Calculated properties

crystal & space group & functional & result \\
\hline
Ca8CuSn2 & C2/m & r2SCAN & elastic tensor component C46 2.1 GPa \\
triclinic Ag5BaS4 & P-1 & r2SCAN+rVV10 & elastic tensor component C24 -0.5 GPa; elastic tensor component C25 -8.7 GPa; elastic tensor component C26 -16.4 GPa; elastic tensor component C34 -0.2 GPa; elastic tensor component C35 3.1 GPa; elastic tensor component C36 -6.4 GPa \\
monoclinic Al8Pd2La & C2/m & r2SCAN & elastic tensor component C44 76.5 GPa; elastic tensor component C55 58.3 GPa; elastic tensor component C66 53.7 GPa; elastic tensor component C15 4.6 GPa; elastic tensor component C25 -17.6 GPa; elastic tensor component C35 -0.2 GPa \\
triclinic Al5Ga4Zn2 & P-1 & r2SCAN & elastic tensor component C45 -1.1 GPa; elastic tensor component C46 0.9 GPa; elastic tensor component C56 4.9 GPa \\
tetragonal Pt6FeV & P4/mmm & r2SCAN & elastic tensor component C11 358 GPa; elastic tensor component C12 200 GPa; elastic tensor component C13 202 GPa; elastic tensor component C33 352 GPa; elastic tensor component C44 129 GPa; elastic tensor component C66 127 GPa \\
monoclinic AlGaHf2 & P2_1/m & r2SCAN & elastic tensor component C11 245 GPa; elastic tensor component C12 65.6 GPa; elastic tensor component C13 76.7 GPa; elastic tensor component C22 219 GPa; elastic tensor component C23 111 GPa; elastic tensor component C33 180 GPa \\
Pt2CuGa3 & R-3c & r2SCAN & elastic tensor component C11 143 GPa; elastic tensor component C12 141 GPa; elastic tensor component C13 94.9 GPa; elastic tensor component C33 288 GPa; elastic tensor component C44 58.4 GPa; elastic tensor component C14 -1.0 GPa \\
Y4Ni3Pt & Pm & r2SCAN & elastic tensor component C11 117 GPa; elastic tensor component C12 89.3 GPa; elastic tensor component C13 58.7 GPa; elastic tensor component C22 114 GPa; elastic tensor component C23 83.7 GPa; elastic tensor component C33 107 GPa \\